formula, space group, theory, result
rhombohedral SrBiFeNbO6, "R3, #146", HSE06 hybrid DFT, "unit cell volume (hexagonal axes, Z = 3) 400.0 Å³"
cubic CsCdCl3, "Pm-3m, #221", DFT (PBEsol), unit cell volume (Z = 1) 140.3 Å³; volume per atom 28.07 Å³
trigonal K3ClBr2, "P-3m1, #164", optB88-vdW, unit cell volume (6 atoms) 204.1 Å³
tetragonal ZrSiTe, "P4/nmm, #129", DFT (PBEsol), unit cell volume 123.5 Å³; number of atoms in the cell 6
hexagonal Y2O2S, -, LAK, unit cell volume 84.36 Å³; number of atoms in the cell 5; volume per atom 16.87 Å³
rhombohedral RbCd4P2Bi, "R-3m, #166", PET-OMat-S (machine-learned potential), unit cell volume (hexagonal axes) 707.4 Å³; number of formula units Z 3
monoclinic Au3I2ClBr6, "C2/m, #12", r2SCAN meta-GGA, unit cell volume (Z = 2) 759.6 Å³
tetragonal La2CuAu3Pb4, "P-4m2, #115", PET-MAD-S 1.6 (machine-learned potential), unit cell volume (Z = 1) 255.9 Å³
monoclinic Ge5S2Se3, "C2/m, #12", MACE-MPA-0 (machine-learned potential), unit cell volume 434.4 Å³; number of formula units Z 2; volume per atom 21.72 Å³
Au, -, DFT (PBE), unit cell volume 71.56 Å³; number of atoms in the cell 4
cubic LaYInZn, "F-43m, #216", DFT-LDA, unit cell volume (Z = 4) 399.6 Å³
tetragonal Ti2ZnGe, "P4/mmm, #123", HSEsol, unit cell volume 59.10 Å³; number of atoms in the cell 4; volume per atom 14.77 Å³
NbCoGa2, P4/mmm, HISS, unit cell volume (4 atoms) 56.71 Å³; volume per atom 14.18 Å³
orthorhombic ZrGe3, "Cmcm, #63", r2SCAN meta-GGA, unit cell volume (16 atoms) 293.8 Å³
Heusler TiCo2Sn, Fm-3m, DFT (PBEsol), unit cell volume 216.8 Å³; number of atoms in the cell 16
rhombohedral Pd2Te3, "R-3, #148", MACE-MPA-0 (machine-learned potential), "unit cell volume (hexagonal axes, 30 atoms) 746.7 Å³"
Ba3Pd2Bi4, C2/m, r2SCAN+rVV10, unit cell volume (Z = 2) 601.6 Å³
rhombohedral AgNaCl2, "R-3m, #166", PET-MAD-S 1.6 (machine-learned potential), unit cell volume (hexagonal axes) 262.7 Å³; number of atoms in the cell 12; volume per atom 21.89 Å³
monoclinic TaNbP2, "Cm, #8", r2SCAN meta-GGA, unit cell volume (16 atoms) 253.5 Å³
Bi3Te2Se, P3m1, PET-OMAD-S+D3(BJ) (machine-learned potential), unit cell volume (Z = 2) 361.7 Å³; volume per atom 30.14 Å³
monoclinic SnO, "C2/m, #12", DFT (PBE), unit cell volume 390.5 Å³; number of formula units Z 10
tetragonal Li2Mg2BiAs, "P-4m2, #115", HSE06 hybrid DFT, unit cell volume (6 atoms) 134.7 Å³
Zr4CN3, P4/mmm, PET-OMAD-S (machine-learned potential), unit cell volume (8 atoms) 96.14 Å³
CaMg2, I4/mmm, r2SCAN meta-GGA, unit cell volume (Z = 2) 168.8 Å³; volume per atom 28.13 Å³
β-K3AlF6, -, RPBE, unit cell volume (100 atoms) 1735 Å³
orthorhombic LaAlSe2, "Pmn21, #31", TM, unit cell volume 189.1 Å³; number of formula units Z 2; volume per atom 23.64 Å³
Na2PdC2, P-3m1, DFT-LDA, unit cell volume (5 atoms) 85.00 Å³
K2NiF4-type Rb2MnF4, -, DFT (PBEsol), unit cell volume 243.7 Å³; number of atoms in the cell 14; volume per atom 17.41 Å³
orthorhombic Sn4SiGe5, "Imm2, #44", MACE-MPA-0 (machine-learned potential), unit cell volume 548.7 Å³; number of formula units Z 2
orthorhombic Ag2S, "Cmcm, #63", PET-OMat-S+D3(BJ) (machine-learned potential), unit cell volume 227.1 Å³; number of atoms in the cell 12
orthorhombic WRuIr2O8, "Cmm2, #35", DFT (PBEsol), unit cell volume 258.7 Å³; number of atoms in the cell 24
orthorhombic Th3OsTe2, "Pnma, #62", HSE06 hybrid DFT, unit cell volume 735.6 Å³; number of atoms in the cell 24